DFT results

According to WC, Fe2GaGe (Fm-3m) has a total magnetic moment of 0.00 μB/formula unit.
At the r²SCAN level, ZnTiN2 (Pna21) shows a total magnetic moment per formula unit of 0.00 μB.
According to LDA, wolframite-type manganese molybdate (remark: in its own antiferromagnetic order) has a total spin moment of 0.00 μB per formula unit.
According to r2SCAN+rVV10, monoclinic CuNi(CN₂)₂ (P2₁/c) has a magnetic moment of 0.00 μB/formula unit.
At the r²SCAN level, rhombohedral thorium americium oxide (Th₃AmO₈) (R-3m) shows a total spin moment of 0.00 μB/formula unit.
According to vdW-DF2, cubic GdPt₂ intermetallic (Fd-3m) (remark: in its own antiferromagnetic order) has a total magnetic moment per formula unit of 0.00 μB.
At the r2SCAN+rVV10 level, orthorhombic barium tantalum vanadium oxide (BaTaVO₆) (Pmc2₁) shows a total magnetic moment per formula unit of 0.00 μB.
According to r2SCAN+rVV10, HfZr3N2 (P-3m1) (remark: the magnetic order is undecided) has a total magnetic moment of 0.80 μB per formula unit.
According to r2SCAN+rVV10, monoclinic selenium monosulfide (P2/c) has a magnetic moment of 0.00 μB per formula unit.
According to r2SCAN+rVV10, wurtzite zinc telluride (P6₃mc) has a total spin moment of 0.00 μB/formula unit.
At the r2SCAN+rVV10 level, monoclinic LiOH·2H₂O (Cm) shows a magnetic moment per formula unit of 0.00 μB.
According to r2SCAN+rVV10, monoclinic strontium thorium telluride (SrTh₂Te₅) (P2₁/c) has a total spin moment of 0.00 μB/formula unit.